MnVI4 in P2/m | r2SCAN+U+rVV10 | per-atom electron population of the occupied Mn(3d) states: 5.2 | centroid of the occupied Mn 3d PDOS (E_VBM = 0): -4.10 eV | per-atom electron population of the occupied V(3d) states: 3.7 | centroid of the occupied V 3d PDOS (E_VBM = 0): -0.74 eV | per-atom electron population of the occupied I(5p) states: 5.4 | centroid of the occupied I 5p PDOS (E_VBM = 0): -2.34 eV
Tl3La3NpS8 in R-3m, no. 166 | r2SCAN+rVV10 | per-atom electron population of the occupied Np(6d) states: 2.3 | per-atom electron population of the occupied Np(5f) states: 3.9 | centroid of the occupied Np 5f PDOS (E_VBM = 0): -0.68 eV | per-atom electron population of the occupied S(3p) states: 4.6 | centroid of the occupied S 3p PDOS (E_VBM = 0): -1.93 eV
Ti3NbAu2C2 in P3m1, no. 156 | r2SCAN | per-atom electron population of the occupied Ti(3d) states: 2.8 | centroid of the occupied Ti 3d PDOS (EF = 0): -2.42 eV | per-atom electron population of the occupied Nb(4d) states: 4.1 | centroid of the occupied Nb 4d PDOS (EF = 0): -2.94 eV | per-atom electron population of the occupied Au(5d) states: 9.6 | centroid of the occupied Au 5d PDOS (EF = 0): -4.74 eV
Yb2CdSb2 in Cmc21 | r2SCAN+rVV10 | per-atom electron population of the occupied Yb(5d) states: 1.8 | per-atom electron population of the occupied Yb(4f) states: 13.8 | centroid of the occupied Yb 4f PDOS (EF = 0): -0.27 eV | per-atom electron population of the occupied Cd(4d) states: 9.9 | centroid of the occupied Cd 4d PDOS (EF = 0): -9.87 eV | per-atom electron population of the occupied Sb(5s) states: 1.4
SrEuGeSe4 in Ama2, no. 40 | r2SCAN+rVV10 | per-atom electron population of the occupied Se(4p) states: 4.7 | centroid of the occupied Se 4p PDOS (E_VBM = 0): -3.52 eV
BaTa6O16 in Amm2, no. 38 | r2SCAN | per-atom electron population of the occupied Ba(5p) states: 5.9 | centroid of the occupied Ba 5p PDOS (E_VBM = 0): -10.74 eV | per-atom electron population of the occupied Ta(5d) states: 2.3 | centroid of the occupied Ta 5d PDOS (E_VBM = 0): -4.19 eV | per-atom electron population of the occupied O(2p) states: 4.9 | centroid of the occupied O 2p PDOS (E_VBM = 0): -2.84 eV
BaMgAg2 in Pmmn, no. 59 | r2SCAN | per-atom electron population of the occupied Ba(5p) states: 6.0 | centroid of the occupied Ba 5p PDOS (EF = 0): -14.29 eV | per-atom electron population of the occupied Ag(4d) states: 9.9 | centroid of the occupied Ag 4d PDOS (EF = 0): -5.13 eV
ThReB4 in Cmmm, no. 65 | r2SCAN | per-atom electron population of the occupied Th(6d) states: 2.5 | centroid of the occupied Th 6d PDOS (EF = 0): -4.33 eV | per-atom electron population of the occupied Th(5f) states: 0.7 | centroid of the occupied Th 5f PDOS (EF = 0): -2.42 eV | per-atom electron population of the occupied Re(5d) states: 5.7 | centroid of the occupied Re 5d PDOS (EF = 0): -3.14 eV
6-MnP4 in P-1 | r2SCAN | per-atom electron population of the occupied Mn(3d) states: 6.2 | centroid of the occupied Mn 3d PDOS (E_VBM = 0): -1.85 eV | per-atom electron population of the occupied P(3p) states: 3.4 | centroid of the occupied P 3p PDOS (E_VBM = 0): -4.97 eV
La2Pt3Zn2 in Cmcm, no. 63 | r2SCAN | per-atom electron population of the occupied Zn(3d) states: 10 | centroid of the occupied Zn 3d PDOS (EF = 0): -7.39 eV
C14H26CuO20S2 in P-1 | r2SCAN+rVV10 | per-atom electron population of the occupied Cu(3d) states: 9.2 | centroid of the occupied Cu 3d PDOS (E_VBM = 0): -1.94 eV | per-atom electron population of the occupied H(1s) states: 0.4 | centroid of the occupied H 1s PDOS (E_VBM = 0): -7.18 eV | per-atom electron population of the occupied C(2p) states: 2.7 | centroid of the occupied C 2p PDOS (E_VBM = 0): -5.16 eV
Ca3RuGa3Ge2 in P-62m, no. 189 | r2SCAN | per-atom electron population of the occupied Ge(4s) states: 1.5 | centroid of the occupied Ge 4s PDOS (EF = 0): -8.17 eV | per-atom electron population of the occupied Ge(4p) states: 3.5 | centroid of the occupied Ge 4p PDOS (EF = 0): -2.02 eV
YMgCuAu in F-43m | r2SCAN | per-atom electron population of the occupied Y(4d) states: 2.6 | centroid of the occupied Y 4d PDOS (EF = 0): -2.32 eV | per-atom electron population of the occupied Cu(3d) states: 9.8 | centroid of the occupied Cu 3d PDOS (EF = 0): -2.88 eV | per-atom electron population of the occupied Au(5d) states: 9.6 | centroid of the occupied Au 5d PDOS (EF = 0): -5.08 eV
LiPdIO6 in P-31c, no. 163 | r2SCAN | per-atom electron population of the occupied Pd(4d) states: 7.9 | centroid of the occupied Pd 4d PDOS (E_VBM = 0): -3.65 eV | per-atom electron population of the occupied I(5p) states: 1.5 | centroid of the occupied I 5p PDOS (E_VBM = 0): -6.44 eV | per-atom electron population of the occupied O(2p) states: 4.9 | centroid of the occupied O 2p PDOS (E_VBM = 0): -2.88 eV
Ta2NbMo3 in P4/mmm, no. 123 | r2SCAN | per-atom electron population of the occupied Ta(5d) states: 3.9 | centroid of the occupied Ta 5d PDOS (EF = 0): -2.07 eV | per-atom electron population of the occupied Nb(4d) states: 4.2 | centroid of the occupied Nb 4d PDOS (EF = 0): -2.04 eV | per-atom electron population of the occupied Mo(4d) states: 5.3 | centroid of the occupied Mo 4d PDOS (EF = 0): -1.98 eV
RbVI3 in P6_3cm, no. 185 | r2SCAN+U+rVV10 | per-atom electron population of the occupied Rb(4p) states: 6.0 | centroid of the occupied Rb 4p PDOS (E_VBM = 0): -10.92 eV | per-atom electron population of the occupied V(3d) states: 3.7 | centroid of the occupied V 3d PDOS (E_VBM = 0): -0.84 eV | per-atom electron population of the occupied I(5p) states: 5.5 | centroid of the occupied I 5p PDOS (E_VBM = 0): -2.20 eV
Pt2NiAl in P4/mmm, no. 123 | r2SCAN | per-atom electron population of the occupied Pt(5d) states: 9.0 | centroid of the occupied Pt 5d PDOS (EF = 0): -3.88 eV | per-atom electron population of the occupied Ni(3d) states: 8.8 | centroid of the occupied Ni 3d PDOS (EF = 0): -1.74 eV | per-atom electron population of the occupied Al(3p) states: 2.2 | centroid of the occupied Al 3p PDOS (EF = 0): -4.92 eV
SrYbF5 in C2/c, no. 15 | r2SCAN | per-atom electron population of the occupied Yb(5d) states: 0.9 | centroid of the occupied Yb 5d PDOS (E_VBM = 0): -3.84 eV | per-atom electron population of the occupied Yb(4f) states: 13 | centroid of the occupied Yb 4f PDOS (E_VBM = 0): -1.06 eV | per-atom electron population of the occupied F(2p) states: 5.6 | centroid of the occupied F 2p PDOS (E_VBM = 0): -2.93 eV
Rb2Sr2IrO6 in C2/m, no. 12 | r2SCAN | per-atom electron population of the occupied Rb(4p) states: 5.9 | centroid of the occupied Rb 4p PDOS (E_VBM = 0): -10.66 eV | per-atom electron population of the occupied Ir(5d) states: 6.1 | centroid of the occupied Ir 5d PDOS (E_VBM = 0): -4.71 eV | per-atom electron population of the occupied O(2p) states: 5.1 | centroid of the occupied O 2p PDOS (E_VBM = 0): -2.25 eV
C11H11ClN5O7Re in P-1, no. 2 | r2SCAN+rVV10 | per-atom electron population of the occupied N(2p) states: 3.4 | centroid of the occupied N 2p PDOS (E_VBM = 0): -5.49 eV | per-atom electron population of the occupied H(1s) states: 0.6 | centroid of the occupied H 1s PDOS (E_VBM = 0): -6.70 eV | per-atom electron population of the occupied Cl(3p) states: 1.4 | centroid of the occupied Cl 3p PDOS (E_VBM = 0): -8.25 eV
Sr3RhP2 in Pnma, no. 62 | r2SCAN+rVV10 | per-atom electron population of the occupied Rh(4d) states: 8.7 | centroid of the occupied Rh 4d PDOS (EF = 0): -2.19 eV | per-atom electron population of the occupied P(3p) states: 4.5 | centroid of the occupied P 3p PDOS (EF = 0): -2.61 eV
LiGaW2O8 in P2/c, no. 13 | r2SCAN | per-atom electron population of the occupied Ga(4s) states: 0.5 | centroid of the occupied Ga 4s PDOS (E_VBM = 0): -5.95 eV | per-atom electron population of the occupied Ga(4p) states: 0.7 | centroid of the occupied Ga 4p PDOS (E_VBM = 0): -3.96 eV | per-atom electron population of the occupied W(5d) states: 3.0 | centroid of the occupied W 5d PDOS (E_VBM = 0): -3.94 eV
RaAlSi4O3N5 in Cmc21 | r2SCAN | per-atom electron population of the occupied N(2p) states: 4.6 | centroid of the occupied N 2p PDOS (E_VBM = 0): -3.73 eV
ErFe4Ge2 in Pnnm, no. 58 | r2SCAN | per-atom electron population of the occupied Er(5d) states: 2.4 | centroid of the occupied Er 5d PDOS (EF = 0): -2.64 eV | per-atom electron population of the occupied Fe(3d) states: 6.8 | centroid of the occupied Fe 3d PDOS (EF = 0): -2.46 eV | per-atom electron population of the occupied Ge(4s) states: 1.4 | centroid of the occupied Ge 4s PDOS (EF = 0): -9.46 eV
C13H13BrCuN2O2 in P-1 | r2SCAN+rVV10 | per-atom electron population of the occupied C(2p) states: 2.7 | centroid of the occupied C 2p PDOS (E_VBM = 0): -5.36 eV | per-atom electron population of the occupied O(2p) states: 4.7 | centroid of the occupied O 2p PDOS (E_VBM = 0): -3.87 eV | per-atom electron population of the occupied Br(4p) states: 5.6 | centroid of the occupied Br 4p PDOS (E_VBM = 0): -1.53 eV
Sr2MgZn4Sn3 in P-4m2 | r2SCAN | per-atom electron population of the occupied Zn(3d) states: 10 | centroid of the occupied Zn 3d PDOS (EF = 0): -7.68 eV | per-atom electron population of the occupied Sn(5s) states: 1.7 | centroid of the occupied Sn 5s PDOS (EF = 0): -7.74 eV | per-atom electron population of the occupied Sn(5p) states: 4.1 | centroid of the occupied Sn 5p PDOS (EF = 0): -2.66 eV
NiCuAu in C2/m, no. 12 | r2SCAN | per-atom electron population of the occupied Ni(3d) states: 8.9 | centroid of the occupied Ni 3d PDOS (EF = 0): -1.43 eV | per-atom electron population of the occupied Cu(3d) states: 9.8 | centroid of the occupied Cu 3d PDOS (EF = 0): -2.61 eV | per-atom electron population of the occupied Au(5d) states: 9.7 | centroid of the occupied Au 5d PDOS (EF = 0): -4.98 eV
PbFCl-type barium hydride bromide | r2SCAN+rVV10 | per-atom electron population of the occupied Ba(5p) states: 6.0 | centroid of the occupied Ba 5p PDOS (E_VBM = 0): -11.59 eV | per-atom electron population of the occupied H(1s) states: 1.7 | centroid of the occupied H 1s PDOS (E_VBM = 0): -0.70 eV | per-atom electron population of the occupied Br(4p) states: 5.8 | centroid of the occupied Br 4p PDOS (E_VBM = 0): -2.30 eV
K2VBr2F4 in Fmmm, no. 69 | r2SCAN+U | per-atom electron population of the occupied F(2p) states: 5.6 | centroid of the occupied F 2p PDOS (E_VBM = 0): -4.01 eV
V6CrCo in Pm-3 | r2SCAN | per-atom electron population of the occupied V(3d) states: 4.0 | centroid of the occupied V 3d PDOS (EF = 0): -1.69 eV | per-atom electron population of the occupied Cr(3d) states: 5.2 | centroid of the occupied Cr 3d PDOS (EF = 0): -1.77 eV | per-atom electron population of the occupied Co(3d) states: 7.8 | centroid of the occupied Co 3d PDOS (EF = 0): -2.17 eV
margarite-2M1 (CaAl4Si2O10(OH)2) | r2SCAN | per-atom electron population of the occupied O(2p) states: 5.2 | centroid of the occupied O 2p PDOS (E_VBM = 0): -2.85 eV
Ga2Ge2O7 in P2_1/c, no. 14 | r2SCAN | per-atom electron population of the occupied Ga(4s) states: 0.5 | centroid of the occupied Ga 4s PDOS (E_VBM = 0): -5.78 eV | per-atom electron population of the occupied Ga(4p) states: 0.7 | centroid of the occupied Ga 4p PDOS (E_VBM = 0): -3.49 eV | per-atom electron population of the occupied Ge(4s) states: 0.5 | centroid of the occupied Ge 4s PDOS (E_VBM = 0): -7.33 eV